First-principles data

At the the study of adsorption in HSE06 (starting from r2SCAN's structures) level, the (001) surface of Ta2NbAu2 (I4/mmm) shows a HSE06-calculated hydrogen adsorption energy ΔE_H of -0.34 eV, a ΔE_ads(CH3) at the HSE06 level of 1.00 eV and a HSE06 adsorption energy difference E_ads(H) − E_ads(CH3) of -1.35 eV. At the r2SCAN meta-GGA level, layered perovskite Sr2RuO4 (I4/mmm) (remark: the magnetic order is undecided) shows a maximum magnetic moment on an individual atom of 1.09 μB, a magnetization of 0.24 T, a magnitude of the spin polarisation of the Fermi-level density of states of 99 % and a min(E_non-FM) − E_FM of 2 meV per magnetic atom. At the r2SCAN meta-GGA level, Pd2Ta (Immm) shows a worst-axis resistivity scaling figure of merit ρ_0 × λ of 19.2 ×10⁻¹⁶ Ω m². According to r2SCAN meta-GGA, SnKSb (P6_3mc) has a calculated E_g (direct) of 0.58 eV. At the r2SCAN meta-GGA level, Ga4Ru2La3 (C2/m) shows a per-atom electron population of the occupied La(5d) states of 2.1, an occupied La 5d band center relative to the Fermi level of -2.24 eV, a per-atom electron population of the occupied La(4f) states of 0.2, an occupied La 4f band center relative to the Fermi level of -1.38 eV, a per-atom electron population of the occupied Ru(4d) states of 7.4 and an occupied Ru 4d band center relative to the Fermi level of -1.94 eV. At the r2SCAN+rVV10 level, TiS2 (P6_3mc) shows a conduction-band density-of-states effective mass of 4.6 m_e, a conduction band effective density of states N_c at 300 K of 2.5e+20 per cm³, an energy separation to the next conduction band of 0.00 eV, a hole mass of 0.26 m_e, a density-of-states mass m_d* for holes of 0.75 m_e and an effective density of states in the valence band at 300 K of 1.6e+19 per cm³. At the r2SCAN meta-GGA level, In2Pd (Fm-3m) shows a mean Bader atomic volume of palladium of 22.1 Å³ and a mean Bader atomic volume of indium of 21.6 Å³. According to r2SCAN meta-GGA, ScHfNiIr (F-43m) has a real permittivity ε′ at 633 nm of -0.58 and an optical dielectric constant (imaginary part, 633 nm) of 10.